Calculated properties

Task: estimate the r2SCAN+rVV10 result for Cu2HfCl6 in C2/c.
Answer: volume of the conventional unit cell 885.6 Å³ and number of atoms in the cell 36

Task: estimate the LDA+U result for TiPbCa2O6 in I4/m, #87.
Answer: volume of the conventional unit cell (Z = 2) 245.5 Å³